First-principles data

rhombohedral LaAlO3 (10-11) surface, terminated by a half-occupied layer of LaO over O by r2SCAN meta-GGA → calculated surface bandgap E_g 4.08 eV
barium silver telluride (BaAg2Te2) (Pnma), (210) face, terminated by Te over Te and Ba by r²SCAN+rVV10 → calculated surface bandgap E_g 1.10 eV
TaS4 (C2/c), (11-1) surface, ending in 3 S over S by r²SCAN+rVV10 → calculated surface bandgap E_g 0.65 eV
AgPb4O4Cl (P4/n), (001) surface, ending in half a plane of Cl over 4 Pb by r²SCAN+rVV10 → calculated surface bandgap E_g 2.49 eV